Computed values

r2SCAN+U run on trigonal Sr₃Mn₂GaO₉ (strontium manganese gallium oxide) (P-3m1, No. 164) finished: Im ε_inter at ħω = 3 eV = 2.6, Im ε_inter at ħω = 5 eV = 3.5
r²SCAN run on monoclinic Y₈Se₃S₄ (C2/m, No. 12) finished: Im ε_inter at ħω = 0.5 eV = 77, Im ε_inter at ħω = 0.75 eV = 43, Im ε_inter at ħω = 1 eV = 35, Im ε_inter at ħω = 1.25 eV = 26, Im ε_inter at ħω = 1.5 eV = 15, Im ε_inter at ħω = 2 eV = 6.9
r²SCAN run on orthorhombic Ca₄Ni₃Ga intermetallic (Pmm2, No. 25) finished: Im ε_inter at ħω = 0.5 eV = 49, Im ε_inter at ħω = 0.75 eV = 37, Im ε_inter at ħω = 1 eV = 28, Im ε_inter at ħω = 1.25 eV = 17, Im ε_inter at ħω = 1.5 eV = 19, Im ε_inter at ħω = 2 eV = 13
r²SCAN run on rhombohedral Ti₃Nb₃Si₂ (titanium niobium silicide) (R32, No. 155) finished: Im ε_inter at ħω = 3 eV = 19, Im ε_inter at ħω = 5 eV = 8.6